Calculated properties

With r2SCAN, we obtain for Y4NiIn in F-43m a plasma frequency ω_p of 1.51 eV, a r.m.s. Fermi speed of 1.46 ×10⁵ m/s and a product of electrical resistivity ρ and carrier mean free path λ of 34.6 ×10⁻¹⁶ Ω m².